Calculated properties

orthorhombic GaIn3Se3 (space group #58) by r²SCAN+rVV10 → magnetic moment 0.00 μB per formula unit
BaPtSi (space group P213) by r²SCAN+rVV10 → magnetic moment 0.00 μB per formula unit
spinel Sc2MnS4 by r2SCAN → magnetic moment 0.00 μB per formula unit
FePd5Ga2 (space group Pbam) by r2SCAN → magnetic moment 3.82 μB per formula unit
rhombohedral NiGeO3 (space group #161) by r2SCAN (remark: not the ground state) → magnetic moment 2.0 μB per formula unit
monoclinic PaTlLiSe3 (space group #11) by r²SCAN+rVV10 → magnetic moment 0.00 μB per formula unit
HgBe3O4 (space group P-62c) by r²SCAN+rVV10 → magnetic moment 0.00 μB per formula unit
Mn2AuZn (space group P4/mmm) by PBE (remark: not the ground state) → magnetic moment 7.57 μB per formula unit
orthorhombic Sn6Mn (space group #63) by SCAN+rVV10 (remark: another spin order may be lower) → magnetic moment 3.75 μB per formula unit
HfInB (space group P-6m2) by r2SCAN → magnetic moment 0.00 μB per formula unit
tetragonal TiSrN2 (space group #129) by r2SCAN → magnetic moment 0.00 μB per formula unit
trigonal NbLaO3 (space group #147) by r2SCAN → magnetic moment 0.00 μB per formula unit